DFT results

compound & space group & system & theory & result \\
\hline
NaCl-type stannous sulfide & - & - & HSEsol & magnetic moment 0.00 μB per atom \\
B2PSb & R3m, #160 & biaxially strained by +2% in the (0001) plane & rev-vdW-DF2 & energy relative to the unstrained cell 10.93 meV/atom; mean in-plane stress, positive in tension 5.565 GPa \\